DFT results

Formula & Symmetry & Case & Method & Result \\
\hline
Ni$_{2}$Co$_{3}$Y & P6/mmm, No. 191 & - & r2SCAN+rVV10 & formation energy -0.14 eV/atom \\
Sc$_{2}$Ba$_{3}$O$_{5}$Te & P4/mmm, No. 123 & - & r2SCAN meta-GGA & calculated density 5.62 g/cc; cohesive energy 6.00 eV/atom \\
TiSiC$_{2}$ & R3m, No. 160 & ε_[1$\bar{1}$00] = +2%, uniaxial & PET-OMat-S (machine-learned potential) & volume per atom 12.1 Å³/atom \\
SnY$_{3}$ & Pm$\bar{3}$m, No. 221 & (211) facet & DFT (PBE) & surface formation energy 1.01 J/m² \\